According to r2SCAN, for the best-conducting or the mean polarisation, Ba3Pd2Au3 (Cmcm) (remark: above a zero of ε1 at 1.58 eV that is too damped to count) has a lowest plasmon energy (best-conducting or mean polarization) of 8.07 eV.
According to r2SCAN, for the best-conducting or the mean polarisation, Li63Al8N8 (P3m1) has a lowest plasmon energy (best-conducting or mean polarization) of 5.53 eV.